Computed values

Crystal & Symmetry & Functional & Vibrational free energy (50 K) [meV/atom] & Vibrational free energy (100 K) [meV/atom] & Vibrational free energy (200 K) [meV/atom] & Vibrational free energy (298 K) [meV/atom] & Vibrational free energy (600 K) [meV/atom] & Vibrational free energy (1000 K) [meV/atom] \\
\hline
ZnMnO(PO4) & C2/c & r2SCAN+U & 82 & 81 & 72 & 56 & -25 & -185 \\